First-principles data

r2SCAN with HSE06's shift run on amorphous Hf62Si38 oxide (remark: a learned potential made the glass) finished: computed Tauc gap = 5.805 eV, refractive index at 633 nm = 1.866